tetragonal V₄N₃ (vanadium nitride) (#139); PET-OMAD-S (machine-learned potential); unit cell volume (Z = 2): 129.2 Å³
TiMoN2 (P-3m1); MACE-MPA-0 (machine-learned potential); unit cell volume (Z = 1): 39.65 Å³; volume per atom: 9.914 Å³
orthorhombic PtZrGeSi (#31); r2SCAN+SOC; unit cell volume: 137.7 Å³; number of formula units Z: 2
tetragonal KCl₂ (potassium chloride) (#139); r2SCAN+D3(BJ)-ATM; unit cell volume (12 atoms): 373.7 Å³
Hf3Al (Pmmn); r²SCAN; unit cell volume (8 atoms): 162.9 Å³
Mg2SnHg2S5 (R3m); GGA-PBEsol; unit cell volume (hexagonal axes): 596.4 Å³; number of atoms in the cell: 30; volume per atom: 19.88 Å³
hexagonal Zr₃AsN₃ (#193); r²SCAN; unit cell volume (28 atoms): 456.1 Å³
monoclinic Re₄STe₇ (#8); rev-vdW-DF2; unit cell volume: 577.6 Å³; number of atoms in the cell: 24
monoclinic GeAs₂Se₅ (#14); r2SCAN+rVV10; unit cell volume: 827.5 Å³; number of atoms in the cell: 32; volume per atom: 25.86 Å³
high-temperature monoclinic MoBi₂O₆; RPBE (remark: it relaxed far from the starting structure); unit cell volume (144 atoms): 2883 Å³
triclinic Ge₄RuP₄ (#1); PET-MAD-S 1.6 (machine-learned potential); unit cell volume (9 atoms): 164.7 Å³
cubic intermetallic WNi₄Al (#216); vdW-DF-cx; unit cell volume: 283.2 Å³; number of formula units Z: 4
wurtzite BP; GGA-PBE; unit cell volume: 46.98 Å³; number of atoms in the cell: 4; volume per atom: 11.74 Å³
trigonal intermetallic CoRuAl (#156); GGA-PBEsol; unit cell volume: 77.47 Å³; number of atoms in the cell: 6
rhombohedral CrNiF₆ (chromium nickel fluoride) (#148); r²SCAN; unit cell volume (hexagonal axes): 273.7 Å³; number of atoms in the cell: 24
ThCl4 (I41/amd); r²SCAN; unit cell volume: 554.4 Å³; number of atoms in the cell: 20